DFT results

According to GGA-PBEsol, Co4Ga2LaY2 in C2/m, monoclinic (+0.75% strain applied along the [001] axis) has a computed electronic band gap of 0.0 eV.

According to GFN1-xTB (tight binding), AlAs3Ga3P in Amm2, orthorhombic ((001) biaxial strain, ε = +0.75%) has a lowest optical phonon frequency at Γ (imaginary shown as negative) of 48.96 cm^-1.

According to HSE06 + SOC, electrons in GePdZr in Pnma, orthorhombic has a thermoelectric power (TEP) at 900 K with doping of 1e+18 per cubic centimetre of -18 μV K⁻¹, a thermoelectric power (TEP) at 900 K with doping of 1e+19 per cubic centimetre of -20 μV K⁻¹, a thermoelectric power (TEP) at 900 K with doping of 1e+20 per cubic centimetre of -32 μV K⁻¹ and a thermoelectric power (TEP) at 900 K with doping of 1e+21 per cubic centimetre of -70 μV K⁻¹.

According to r2SCAN+rVV10, Br6MgTbTl in P-31c, trigonal has a conduction-band effective mass of 1.10 m_e.

According to r2SCAN meta-GGA, GaGeIr4Zn2 in P4/mmm, tetragonal has a mean atoms-in-molecules (AIM) charge on Ir of -0.75 e, a mean atoms-in-molecules (AIM) charge on Zn of 0.67 e, a mean atoms-in-molecules (AIM) charge on Ga of 0.90 e and a mean atoms-in-molecules (AIM) charge on Ge of 0.75 e.

At the r2SCAN meta-GGA level, Al4AsSe3 in I4/mmm, tetragonal shows an average volume per atom of 19 A^3/atom.

According to HSE06 hybrid DFT, C11H15NO in P-1, triclinic has a computed electronic band gap of 5.0 eV.

According to r2SCAN meta-GGA, AsFe2GeIn2O10Th4 in P4mm, tetragonal has a maximum on-site magnetic moment of 2.81 μB, a Js of 0.00 T, a spin polarization ratio at the Fermi energy (absolute value) of 0.00 % and a FM stabilisation energy against the most favourable competing order of -183.3 meV per magnetic atom.